DFT results

| crystal | space group | method | result |
|---|---|---|---|
| Sc2GeO5 | C2/c | r²SCAN | volume of the conventional unit cell (96 atoms) 1218 Å³ |
| HgZnGa3As3Se2 | Cc, no. 9 | r²SCAN | unit cell volume (40 atoms) 957.2 Å³ |
| Zn2Sn3O8 | C2/m, no. 12 | rigid-ion Morse (force field) | volume of the unit cell 320.1 Å³; number of formula units Z 2; volume per atom 12.31 Å³ |
| Fe2NiAl3 | P4/mmm | EAM (force field) | unit cell volume (6 atoms) 80.26 Å³ |
| Ti9O | C2/m, no. 12 | PBE | volume of the unit cell (Z = 2) 319.8 Å³; volume per atom 15.99 Å³ |
| V2MnB2 | P4/mbm | r²SCAN | unit-cell volume (Z = 2) 92.20 Å³; volume per atom 9.220 Å³ |
| Rh2TeBr4Cl | P-1 | r2SCAN+D4 | cell volume V 403.5 Å³; number of formula units Z 2; volume per atom 25.22 Å³ |
| Pd3PtSn4 | Pm, no. 6 | rMS-RPBEl | volume of the conventional unit cell (Z = 1) 154.6 Å³ |
| CaSc4Rh5 | P4/mmm | r²SCAN | unit cell volume (10 atoms) 171.4 Å³ |
| Co2Pt2Ni5 | C2/m, no. 12 | PBEsol | volume of the unit cell 208.1 Å³; number of atoms in the cell 18 |
| Ag6UF12 | R-3, no. 148 | r²SCAN | unit cell volume (hexagonal axes) 928.5 Å³; number of atoms in the cell 57 |
| KS | P-6m2, no. 187 | LDA | unit cell volume (4 atoms) 110.8 Å³; volume per atom 27.69 Å³ |
| RhAgCu4 | R-3m, no. 166 | PBEsol | cell volume V (hexagonal axes, 18 atoms) 275.4 Å³ |
| Zr5Al4 | P63/mcm | r²SCAN | cell volume V (Z = 2) 357.5 Å³ |
| Li2BeCl4 | Pnma, no. 62 | r²SCAN | unit cell volume (28 atoms) 527.2 Å³ |
| Ta2WN5 | C2/m | r²SCAN | volume of the unit cell (32 atoms) 401.0 Å³ |